DFT results

| Crystal | Space group | Case | Method | Remark | Electronic heat capacity coefficient [mJ/(mol K²)] | lab value |
|---|---|---|---|---|---|---|
| ScNbCo4 | F-43m, no. 216 | - | PBEsol+DMFT | - | 24.450 | - |
| VW2Si6 | I4/mmm | (110) surface, 6.7 Å film | PBEsol+DMFT | - | 24.912 | - |
| LaRu2Si2 | I4/mmm, no. 139 | - | PBEsol+DMFT | - | 5.460 | Sommerfeld coefficient 6.5 mJ/(mol K²) (ThCr2Si2 type) |
| CoIrAl2Cu2 | C2/m, no. 12 | - | PBEsol+DMFT | doubtful: the cells may differ in a second way, such as a distortion that only some of them made, so their differences needn't come from the stated change | 9.858 | - |
| VFeCoGa | F-43m | - | PBEsol+DMFT | - | 27.884 | - |
| Pt4NiAg | P4/mmm, no. 123 | (110) face, 5.8 Å thick layer | PBEsol+DMFT | - | 27.258 | - |
| Sc8Fe3RuPd4 | I4/mmm, no. 139 | - | PBEsol+DMFT | - | 12.37 | - |
| MoCu2 | I4/mmm | - | PBEsol+DMFT | - | 4.614 | - |
| YFeC2 | P4/nmm, no. 129 | - | PBEsol+DMFT | - | 12.472 | - |
| Mg3Ru2In2 | R-3m | - | PBEsol+DMFT | - | 6.377 | - |
| Co4ZnGa3 | R-3m, no. 166 | (10-10) face, 3.5 Å thick layer | PBEsol+DMFT | - | 124.00 | - |
| Ni3PtN | Pm-3m, no. 221 | - | PBEsol+DMFT | - | 17.170 | - |
| TaTcIrAl | P-43m, no. 215 | - | PBEsol+DMFT | - | 2.636 | - |
| Lu3Ni2O6 | I4/mmm | on the lattice of La3Ni2O6 | PBEsol+DMFT | - | 16.46 | - |
| Ti2Co3Ge | P63/mmc, no. 194 | - | PBEsol+DMFT | - | 15.576 | - |
| VSi | P213, no. 198 | - | PBEsol+DMFT | - | 2.762 | - |